Calculated properties

HfP₂Se₆ [R3, No. 146]
functional: r2SCAN+rVV10
Vzz(Hf): -10.6 ×10²¹ V/m²
EFG asymmetry parameter η at the Hf site: 0.00
Hf NQCC (absolute value): 865 MHz
highest Hf NQR frequency: 185 MHz

GaN–In₀.₁₈₇₅Ga₀.₈₁₂₅N heterointerface on ZnO(10−10)
functional: HSE06 with spin–orbit coupling
barrier height for electrons going from GaN to In₀.₁₈₇₅Ga₀.₈₁₂₅N: -0.437 eV
calculated Eg(GaN): 3.047 eV
calculated Eg(In₀.₁₈₇₅Ga₀.₈₁₂₅N): 2.436 eV

Ti₄V(PO₄)₆ [R-3, No. 148]
functional: r2SCAN+U
mean Bader effective charge QB of Ti: 2.51 e
mean Bader effective charge QB of V: 1.64 e
mean Bader effective charge QB of P: 3.91 e
mean Bader effective charge QB of O: -1.46 e

ordered Ge₀.₂₅Si₀.₇₅ [R3m, No. 160], under biaxial strain of -1.6% in the (0001) plane
functional: HSE
calculated lowest direct bandgap: 2.098 eV

SrPd₂Bi₂ intermetallic [P2₁/m, No. 11]
functional: r2SCAN+rVV10
calculated VBM–CBM gap: 0.00 eV
expt.: SrPd2Bi2 (CaBe2Ge2 type, P4/nmm): band gap 0 eV (a metal, no gap)

4H-SiC [P63mc], K on C's site, site 2b at 1/3 2/3 0.44, in the growth that favours it most
functional: r2SCAN with HSE06 band edges
remark: further charges may be stable
ΔEf(q = +3) with the Fermi energy at the VBM: 7.35 eV
ΔEf(q = +2) with the Fermi energy at the VBM: 8.38 eV
ΔEf(q = +1) with the Fermi energy at the VBM: 9.95 eV
ΔEf(q = 0) with the Fermi energy at the VBM: 12.25 eV
ΔEf(q = -1) with the Fermi energy at the VBM: 14.85 eV
ΔEf(q = -2) with the Fermi energy at the VBM: 17.74 eV

NaEuHfNbO₆ [F-43m, No. 216]
functional: r²SCAN
energy above the convex hull: 29 meV per atom
cohesive energy per atom: 6.46 eV per atom
volumetric mass density: 6.85 g cm⁻³
spin-orbit-corrected formation energy per atom: -3.153 eV per atom

ordered Mg₀.₄Cd₀.₆O [I4/mmm, No. 139], constrained to the Mg₂Zn₃O₅ lattice
functional: r²SCAN
calculated lowest direct bandgap: 3.310 eV

Bi₃Pt₃O₁₁ (bismuth platinum oxide) [Pn-3, No. 201]
functional: r²SCAN
magnetization M: 0.00 μB per atom

Ag₂MnPbSe₄ (silver manganese lead selenide) [I-42m, No. 121]
functional: WC
remark: doubtful: it relaxed to a cell whose proportions differ from the given one's by over 8%
DOS within ~0.2 eV of EF: 0.438 states/eV per atom
electron spin polarization in an energy window around EF: 63.72 %
maximum site-projected spin moment: 3.614 μ_B

BaTi2O5 [C2], at 300 K
functional: r²SCAN
lattice contribution to the thermal conductivity: 2.8 W/(m·K)
phonon thermal conductivity of the isotopically pure crystal: 2.8 W/(m·K)
lattice thermal conductivity at a grain size of 100 nm: 2.2 W/(m·K)
phonon thermal diffusivity Dph: 1.1 mm²/s
constant-volume heat capacity: 2.50 MJ/(m³ K)
heat-capacity-weighted anharmonic linewidth-to-frequency ratio in percent: 3.6
expt.: thermal conductivity 0.0302 W/(cm K) (328.3 K)

ordered Zr₀.₅Ti₀.₅PdSn [Pm, No. 6]
functional: r²SCAN
elastic modulus c44: 64.5 GPa
elastic modulus c55: 64.8 GPa
elastic modulus c66: 45.9 GPa
elastic modulus c15: 0.1 GPa
elastic modulus c25: 0.0 GPa
elastic modulus c35: -0.2 GPa